{"compound": "CdHgZn₂S₃Se", "space_group": "Cm", "method": "Stillinger-Weber (force field)", "unit-cell volume [Å³]": 370.4, "number of formula units Z": 2, "volume per atom [Å³]": 23.15}
{"compound": "Fe₇Co₄Ni₃", "space_group": "Pm", "method": "PBEsol", "conventional cell volume [Å³]": 151.2, "number of formula units Z": 1}
{"compound": "Ni₂AuIn", "space_group": "P4/mmm", "method": "PBEsol", "unit cell volume (4 atoms) [Å³]": 56.58}
{"compound": "CsGdSe2", "space_group": "R-3m", "method": "r²SCAN+rVV10", "unit cell volume (hexagonal axes) [Å³]": 391.4, "number of formula units Z": 3}
{"compound": "AgAlS₂", "space_group": "R-3m", "method": "HSEsol", "unit-cell volume (hexagonal axes, 12 atoms) [Å³]": 202.4}
{"compound": "CdHgS₂", "space_group": "Pmn2₁", "method": "PBE", "conventional cell volume [Å³]": 211.5, "number of atoms in the cell": 8, "volume per atom [Å³]": 26.44}
{"compound": "TiPd", "space_group": "P4/mmm", "method": "HSE06", "unit-cell volume (Z = 1) [Å³]": 31.16, "volume per atom [Å³]": 15.58}
{"compound": "K₂SnO₃", "space_group": "Pnma", "method": "HSE06", "volume of the unit cell [Å³]": 423.4, "number of atoms in the cell": 24}
{"compound": "CdMg2O3", "space_group": "R3", "method": "MACE-MPA-0 (machine-learned potential)", "unit cell volume (hexagonal axes) [Å³]": 492.3, "number of formula units Z": 6}
{"compound": "BaSrMgWO6", "space_group": "F-43m", "method": "MS1", "unit-cell volume (40 atoms) [Å³]": 522.0}
{"compound": "Rb4AlInGa4", "space_group": "Imm2", "method": "HSE06", "volume of the conventional unit cell [Å³]": 635.9, "number of atoms in the cell": 20}
{"compound": "CuInPoSe", "space_group": "I2₁2₁2₁", "method": "r²SCAN+rVV10", "unit-cell volume (Z = 4) [Å³]": 453.3, "volume per atom [Å³]": 28.33}